Computed values

| crystal | symmetry | functional | result |
|---|---|---|---|
| CuAlTe<sub>2</sub> | I-42d, No. 122 | PET-OMat-S (machine-learned potential) | unit-cell volume 447.6 Å³; number of formula units Z 4; volume per atom 27.98 Å³ |
| VSbO4Se | P1 | r²SCAN+U+rVV10 | cell volume 1070 Å³; number of formula units Z 11 |
| Ti2SiN | P63/mmc | LDA | unit cell volume (8 atoms) 94.34 Å³ |
| GaB<sub>3</sub>P<sub>4</sub> | P-43m, No. 215 | WC | unit cell volume 109.3 Å³; number of formula units Z 1 |
| pyrite-type GeO<sub>2</sub> | - | r2SCAN | volume of the conventional unit cell (Z = 4) 103.4 Å³ |
| CaHfS3 | Pnma | r2SCAN | unit-cell volume (20 atoms) 437.2 Å³ |
| Mg<sub>2</sub>Cd<sub>8</sub>S<sub>6</sub>Te<sub>3</sub>Se | Pm, No. 6 | PBEsol | volume of the unit cell 546.0 Å³; number of formula units Z 1 |
| Li<sub>4</sub>Zn<sub>4</sub>AsP<sub>3</sub> | P-43m, No. 215 | r2SCAN | unit cell volume 190.6 Å³; number of formula units Z 1 |
| Ruddlesden-Popper Ba<sub>3</sub>Zr<sub>2</sub>S<sub>7</sub> | I4/mmm, No. 139 | PBE | conventional cell volume 649.4 Å³; number of atoms in the cell 24 |
| B<sub>2</sub>AsSb | R3m, No. 160 | r2SCAN | volume of the unit cell (hexagonal axes) 191.4 Å³; number of atoms in the cell 12 |
| ScAgP<sub>2</sub>S<sub>6</sub> | P-31c, No. 163 | rev-vdW-DF2 | volume of the unit cell (Z = 2) 420.4 Å³; volume per atom 21.02 Å³ |
| ordered Mg<sub>0.5</sub>Cd<sub>0.5</sub>S | R3m, No. 160 | r2SCAN | unit-cell volume (hexagonal axes) 288.1 Å³; number of atoms in the cell 12 |